We ran HSE06 on Na₂AsF₅ (I4mm, no. 107) and found that its unit cell volume (Z = 2) is 230.3 Å³. We ran vdW-DF-cx on BaIr₂B₂ (I4/mmm, no. 139) and found that its conventional cell volume is 173.3 Å³, its number of atoms in the cell is 10 and its volume per atom is 17.33 Å³. We ran HSE06 on KGaGeSe₂S₂ (C2, no. 5) and found that its unit cell volume (14 atoms) is 396.5 Å³ and its volume per atom is 28.32 Å³. When Rb3GaH6 (Fm-3m) is calculated with r²SCAN, the cell volume V is 687.6 Å³ and the number of formula units Z is 4. When TeSO₅ (P1̄, no. 2) is calculated with r²SCAN, the cell volume V (56 atoms) is 772.2 Å³ and the volume per atom is 13.79 Å³. We ran HSE06 on AgZn₅ (P4/mmm, no. 123) and found that its unit-cell volume (Z = 1) is 92.43 Å³. When K2CdSnS4 (C2) is calculated with HSE06, the cell volume (16 atoms) is 469.3 Å³. When RhAl2 (Fm-3m) is calculated with rSCAN, the unit cell volume is 198.8 Å³, the number of formula units Z is 4 and the volume per atom is 16.57 Å³. We ran LAK on NaLiClBr (R3m) and found that its unit-cell volume (hexagonal axes) is 254.2 Å³ and its number of formula units Z is 3. When ZrSnS₄ (P3m1, no. 156) is calculated with PET-OMat-S+D3(BJ) (machine-learned potential), the unit cell volume is 134.2 Å³, the number of atoms in the cell is 6 and the volume per atom is 22.36 Å³. We ran r²SCAN on LiCeNi₂P₂ (P3̄m1, no. 164) and found that its unit cell volume (Z = 1) is 85.68 Å³ and its volume per atom is 14.28 Å³. When FeTa3S6 (P6322) is calculated with r²SCAN, the volume of the conventional unit cell is 355.6 Å³ and the number of formula units Z is 2.